Calculated properties

compound; space group; theory; shear modulus [GPa]; Young's modulus [GPa]
Ba₅La₃Se₈; R3̄m; DFT (r2SCAN); 28; 71